crystal & space group & system & functional & remark & result \\
\hline
SnNi2Ca2 & Immm & - & r²SCAN & - & wavelength of the dip in R(λ) 460 nm; reflectance R(λ_dip) 46 % \\
Al(OH)3 & P212121 & - & r²SCAN & signs depend on the cell's orientation & electronic part of the linear electro-optic coefficient r41 0.09 pm/V; electronic part of the linear electro-optic coefficient r63 0.09 pm/V; electronic part of the linear electro-optic coefficient r52 0.09 pm/V \\
AgScBaSe3 & P2_1/m & -0.8% isotropic strain within the (001) plane & PBEsol & - & direction-averaged hole mass mh (harmonic mean) 0.384 m_0; strain-induced change in total energy 0.798 meV per atom; average in-plane stress (σxx + σyy)/2 (tensile > 0) -0.581 GPa \\
Bi2Au2CaSr & P-3m1 & - & r2SCAN+rVV10 & - & nearest-neighbour bond length d(Au–Bi) 2.79 Å; nearest-neighbour bond length d(Ca–Au) 3.28 Å; nearest-neighbour bond length d(Sr–Bi) 3.46 Å \\